Compound	Space group	Functional	Result
Ag-Au compound Ag2Au3	C2/m, monoclinic	r2SCAN	unscreened plasma energy of free electrons 8.24 eV; least unscreened plasma energy over polarisations 7.80 eV; plasmonic quality −ε1/ε2 at 633 nm 6.4; sunlight absorbed by an opaque piece 17 %; daylight through a 10 nm film 64 %; width of hyperbolic range 0.00 eV
Ni-Cu-Au compound Ni2Cu6Au	R-3m, rhombohedral	r2SCAN	unscreened plasma energy of free electrons 5.73 eV; least unscreened plasma energy over polarisations 5.16 eV; plasmonic quality −ε1/ε2 at 633 nm 0.48; sunlight absorbed by an opaque piece 31 %; daylight through a 10 nm film 22 %; width of hyperbolic range 0.00 eV
lanthanum rhenium silicide LaRe2Si2	Imma, orthorhombic	r2SCAN	unscreened plasma energy of free electrons 2.50 eV; least unscreened plasma energy over polarisations 1.29 eV; lowest plasmon 16.53 eV; sunlight absorbed by an opaque piece 49 %; daylight through a 10 nm film 19 %; width of hyperbolic range 0.00 eV
Ac-Au-Al-Sn compound Ac2Au3Al4Sn	P-4m2, tetragonal	r2SCAN	unscreened plasma energy of free electrons 4.43 eV; least unscreened plasma energy over polarisations 2.84 eV; lowest plasmon 12.84 eV; sunlight absorbed by an opaque piece 42 %; daylight through a 10 nm film 24 %; width of hyperbolic range 0.00 eV